tetragonal HgO [I4/mmm] by r2SCAN => unit cell volume 57.36 Å³, number of atoms in the cell 4, volume per atom 14.34 Å³
K2TlPO4 [I-42m] by PBEsol => unit-cell volume (Z = 2) 279.8 Å³
Mo16AgAu [C2/m] by EAM (force field) => unit cell volume (36 atoms) 571.4 Å³
cubic Fe13Ge3 [Pm-3m] by r2SCAN (remark: doubtful) => unit cell volume 192.3 Å³, number of atoms in the cell 16, volume per atom 12.02 Å³
hexagonal CsS [P-6m2] by r2SCAN => unit cell volume (4 atoms) 158.6 Å³
triclinic CsB3S5 [P1] by AM05 => volume of the unit cell 210.7 Å³, number of atoms in the cell 9, volume per atom 23.41 Å³
tetragonal CdSnSe2 [P4/mmm] by r2SCAN => unit cell volume (Z = 1) 99.87 Å³
orthorhombic Pb2HgSeTe2 [Imm2] by PET-OMat-S (machine-learned potential) => conventional cell volume 378.4 Å³, number of formula units Z 2
orthorhombic Ga2PSCl [Pmn21] by r2SCAN+D4 => unit-cell volume 225.7 Å³, number of atoms in the cell 10
orthorhombic IrGe2 [Pnnm] by PBEsol => unit cell volume 101.6 Å³, number of formula units Z 2
trigonal Ge2Zn2SeTe3 [P3m1] by r2SCAN+rVV10 => volume of the unit cell 251.5 Å³, number of formula units Z 1, volume per atom 31.44 Å³
tetragonal Ba2GeSiN4 [I-4] by PET-OMAD-S+D3(BJ) (machine-learned potential) => unit cell volume 233.1 Å³, number of formula units Z 2